Formula, Symmetry, Method, Result, measured
Ga3 La4 Ni1, "Pmm2, no. 25", r2SCAN, energy above hull 40 meV/atom; cohesive energy 4.17 eV/atom; states at Fermi level 0.87 per eV per atom; unenhanced Sommerfeld coefficient 16.40 mJ/(mol K²); density 6.46 g/cm³, -
Br2 H1 Pa1, "R3m, no. 160", r2SCAN+rVV10, energy above hull 0.0 meV/atom; cohesive energy 4.32 eV/atom; states at Fermi level 0.05 per eV per atom; unenhanced Sommerfeld coefficient 0.44 mJ/(mol K²); density 7.00 g/cm³; formation energy with spin-orbit coupling -1.261 eV/atom, -
Al8 Au1 Rh2, "C2/m, no. 12", r2SCAN, energy above hull 112 meV/atom; cohesive energy 4.44 eV/atom; states at Fermi level 0.18 per eV per atom; unenhanced Sommerfeld coefficient 4.7 mJ/(mol K²); density 6.08 g/cm³; formation energy with spin-orbit coupling -0.536 eV/atom, -
Fe2Al, Pnma, r2SCAN, energy above hull 36 meV/atom; cohesive energy 4.50 eV/atom; states at Fermi level 0.49 per eV per atom; unenhanced Sommerfeld coefficient 3.48 mJ/(mol K²); density 6.18 g/cm³, -
FeSe2, Cmce, r2SCAN+rVV10, energy above hull 100 meV/atom; cohesive energy 3.68 eV/atom; states at Fermi level 0.62 per eV per atom; unenhanced Sommerfeld coefficient 4.35 mJ/(mol K²); density 5.97 g/cm³, "FeSe2 (ferroselite, Pnnm): density 7.134 g/cm³ (298 K, X-ray cell volume)"
Ga1 Rh1 Sb1, "F4̄3m, no. 216", r2SCAN, energy above hull 118 meV/atom; cohesive energy 4.05 eV/atom; states at Fermi level 0.38 per eV per atom; unenhanced Sommerfeld coefficient 2.64 mJ/(mol K²); density 8.50 g/cm³; formation energy with spin-orbit coupling -0.436 eV/atom, -
Au3 Ga2 Pt1, "Cmc2₁, no. 36", r2SCAN, energy above hull 60 meV/atom; cohesive energy 3.86 eV/atom; states at Fermi level 0.26 per eV per atom; unenhanced Sommerfeld coefficient 3.72 mJ/(mol K²); density 15.14 g/cm³; formation energy with spin-orbit coupling -0.252 eV/atom, -
Ba2FeIr3O12, R-3m, r2SCAN, energy above hull 37 meV/atom; cohesive energy 5.04 eV/atom; states at Fermi level 0.23 per eV per atom; unenhanced Sommerfeld coefficient 9.7 mJ/(mol K²); density 7.58 g/cm³; formation energy with spin-orbit coupling -1.489 eV/atom, -